Within r²SCAN+rVV10, Sc₃SBr₇ (P3m1) is found to have a mean Bader basin volume (Sc) of 10.3 Å³, a mean Bader basin volume (S) of 31.5 Å³ and a mean Bader basin volume (Br) of 35.2 Å³.
Within r2SCAN, the (110) TaFeSi₂ surface (Immm) (slab: large) is found to have an adsorption energy of CO by r2SCAN of -1.46 eV.
Within r2SCAN, MgZr₂Se₄ (P2/m) is found to have a resistivity times mean free path along worst axis of 134 ×10⁻¹⁶ Ω m².
Sc6AlAs2Se3 (C2/m) was studied in r2SCAN, where its absorption of a small sphere in water (400 to 700 nm) equals 18 μm²/μm³ and its absorption of a small sphere in water (700 to 1350 nm) equals 9.1 μm²/μm³.
Within r²SCAN+D3(BJ)-ATM, Fr₂PI₄Br (I4mm) is found to have a volume of 47.2 Å³ per atom.
Within r²SCAN+rVV10, InSb2Se (C2/m) is found to have a states at Fermi level with spin-orbit coupling of 0.02 per eV per atom.
Within r2SCAN, Mg₂Zn₃Ga₂ (C2/m) is found to have a shear modulus of 24.6 GPa, a Young's modulus of 65.5 GPa, a Poisson ratio of 0.33, a density of 5.22 g/cm³, a hydrostatic bulk modulus of 64.2 GPa and a universal anisotropy index of 2.0.
Within r²SCAN+U, CuRu₂O₆ (C2) is found to have an energy of formation of -1.04 eV per atom.
Within r2SCAN, tetragonal rutile stannic oxide (-2% uniaxial strain along [001]) is found to have a lowest optical phonon at the zone centre (negative if imaginary) of 113.5 cm⁻¹.
Within r2SCAN, PdSb2 (Pa-3) is found to have an interband ε2 (3 eV) of 19 and an interband ε2 (5 eV) of 5.7.
Within r²SCAN shifted to the HSE06 gap, CsK₂CoO₂ (I4/mmm) is found to have a refractive index at 589 nm (across c) of 2.12 and a refractive index at 589 nm (along c) of 1.87.
Within r2SCAN, Mg₆Ir₅In (Cmmm) is found to have a states at the Fermi level per eV per atom of its element (Ir 5d) of 0.38, a states at the Fermi level per eV per atom of its element (In 5s) of 0.066 and a states at the Fermi level per eV per atom of its element (In 5p) of 0.30.